First-principles data

MnFe6P4 (P-6m2); r²SCAN; reflectance (450 nm): 49 %; reflectance (550 nm): 52 %; reflectance (633 nm): 55 %; reflectance (650 nm): 56 %
Ba3Sc2Cr2As2O5 (I4/mmm); r²SCAN; net magnetic moment: 0.00 μB per atom
D03-ordered triiron aluminide, Sb-for-Al substitution, 1 out of 8; r²SCAN; lattice constant a: 5.810 Å; mean distance from the doped site to its 8 nearest neighbours: 2.581 Å; change in volume per atom: 1.272 %
Sc-Fe-Ru-Al compound Sc2Fe2RuAl (Cmcm); r²SCAN; bulk modulus: 118 GPa